Computed values

KCuFe(PO4)2 (P21/c) by r2SCAN+U => closest P–O contact distance 1.51 Å, closest Cu–O contact distance 1.91 Å, closest Fe–O contact distance 1.95 Å, closest K–O contact distance 2.76 Å
nickel gold fluoride NiAu2F8 (P21/c, No. 14) by r2SCAN+U => closest Au–F contact distance 1.90 Å, closest Ni–F contact distance 1.99 Å
intermetallic ScMg3Pt12 (P4/mmm, No. 123) by DFT-r2SCAN => closest Mg–Pt contact distance 2.77 Å, d_NN(Pt–Pt) 2.78 Å, closest Sc–Pt contact distance 2.79 Å
ZrPd8Bi2 (P-1) by DFT-r2SCAN => d_NN(Pd–Pd) 2.77 Å, closest Zr–Pd contact distance 2.77 Å, closest Pd–Bi contact distance 2.80 Å
sodium lead niobium selenide Na3Pb2NbSe6 (C2/m, No. 12) by r2SCAN+rVV10 => closest Nb–Se contact distance 2.61 Å, closest Na–Se contact distance 2.90 Å, closest Pb–Se contact distance 2.98 Å
intermetallic Hf4Mn3Ni (P2/m, No. 10) by DFT-r2SCAN => closest Hf–Ni contact distance 2.72 Å, closest Hf–Mn contact distance 2.76 Å
LaYCu3 (Cmcm) by DFT-r2SCAN => d_NN(Cu–Cu) 2.48 Å, closest Y–Cu contact distance 2.90 Å, closest La–Cu contact distance 3.11 Å
intermetallic ScMgCd2 (Fm-3m, No. 225) by DFT-r2SCAN => closest Mg–Cd contact distance 3.01 Å, closest Sc–Cd contact distance 3.01 Å
barium chromate (BaCrO4) (P21/c, No. 14) by DFT-r2SCAN => closest Cr–O contact distance 1.63 Å, closest Ba–O contact distance 2.73 Å
Y3RhPt2InGe2 (Amm2, No. 38) by DFT-r2SCAN => closest Rh–Ge contact distance 2.60 Å, closest Pt–Ge contact distance 2.78 Å, closest Rh–In contact distance 2.79 Å, closest Y–Rh contact distance 2.82 Å, closest Y–Pt contact distance 2.88 Å
AgAu3Zn8 (Fmmm) by DFT-r2SCAN => closest Au–Zn contact distance 2.61 Å, closest Ag–Zn contact distance 2.63 Å
rubidium sodium aluminum oxide Rb2NaAlO3 (C2/m, No. 12) by DFT-r2SCAN => closest Al–O contact distance 1.74 Å, closest Na–O contact distance 2.48 Å, closest Rb–O contact distance 2.74 Å